intermetallic Mg2HfIn (space group P4/mmm); r2SCAN; average QTAIM atomic volume of Mg: 7.3 Å3; average QTAIM atomic volume of Hf: 32.1 Å3; average QTAIM atomic volume of In: 37.2 Å3
Ba2Zn11Mn2As2Te6Se6 (space group P2221); HSE06; theoretical band gap Eg: 1.38 eV